First-principles data

Q: What does r2SCAN give for tetragonal AlMoTi₂ [#123]?
A: The DOS within ~0.2 eV of E_F is 0.617 states/eV per atom, the Fermi-surface average of v_F is 3.804 10⁵ m/s, the Drude plasma energy ħω_p averaged over directions is 4.173 eV, the ab-plane unscreened plasma frequency is 4.479 eV, the unscreened plasma frequency along c is 3.482 eV and the ⟨ρλ⟩ (orientational average) is 12.49 10⁻¹⁶ Ω m².

Task: estimate the r2SCAN result for Ni3Si [I4/mmm].
Answer: DOS within ~0.2 eV of E_F 0.595 states/eV per atom, Fermi-surface average of v_F 3.868 10⁵ m/s, Drude plasma energy ħω_p averaged over directions 5.372 eV, ab-plane unscreened plasma frequency 4.424 eV, unscreened plasma frequency along c 6.886 eV and ⟨ρλ⟩ (orientational average) 8.524 10⁻¹⁶ Ω m²

Task: estimate the r2SCAN result for orthorhombic N₄Sc₃Ti [#65].
Answer: DOS within ~0.2 eV of E_F 0.179 states/eV per atom

Task: estimate the HSE06 result for the (11-20) surface of Mn2Fe5Co [P-6m2] (3.7 Å film) (remark: doubtful: the cells may differ in a second way, such as a distortion that only some of them made, so their differences needn't come from the stated change).
Answer: DOS within ~0.2 eV of E_F 0.234 states/eV per atom, spin polarization near E_F -5.54 % and maximum spin magnetic moment on a single atom 4.061 μ_B

Task: estimate the PBEsol result for the (0 1 0) surface of orthorhombic Ge₂PdPt₅Si [#38] (5.7 Å film).
Answer: DOS within ~0.2 eV of E_F 0.535 states/eV per atom

Task: estimate the r2SCAN result for hexagonal AlMoNSi [#186].
Answer: DOS within ~0.2 eV of E_F 0.478 states/eV per atom

Q: What does WC give for hexagonal CuLa [#194]?
A: The DOS within ~0.2 eV of E_F is 1.277 states/eV per atom and the Fermi-surface average of v_F is 3.010 10⁵ m/s.

Task: estimate the optB88-vdW result for tetragonal AsTi₂ [#139].
Answer: DOS within ~0.2 eV of E_F 0.732 states/eV per atom

Task: estimate the PBEsol result for cubic Cu₇Zn [#225].
Answer: DOS within ~0.2 eV of E_F 0.306 states/eV per atom

Task: estimate the SCAN+rVV10 result for TiPd7 [Fm-3m] (+1.5% biaxial strain in the (001) plane).
Answer: DOS within ~0.2 eV of E_F 1.030 states/eV per atom

Q: What does PBEsol give for tetragonal copper monoselenide (CuSe) [#87]?
A: The DOS within ~0.2 eV of E_F is 0.345 states/eV per atom.

Q: What does vdW-DF2 give for TaNb2W3 [P4/mmm]?
A: The DOS within ~0.2 eV of E_F is 0.800 states/eV per atom.